DFT (r2SCAN) predicts that Y2WO6 (yttrium oxytungstate) in No. 136 has a single-crystal elastic constant C11 of 219 GPa, a single-crystal elastic constant C12 of 157 GPa, a single-crystal elastic constant C13 of 119 GPa, a single-crystal elastic constant C33 of 377 GPa, a single-crystal elastic constant C44 of 60.5 GPa and a single-crystal elastic constant C66 of 156 GPa.
DFT (r2SCAN) predicts that the Co2CuGe2(010) surface in No. 51 has a surface formation energy of 1.5 J m⁻².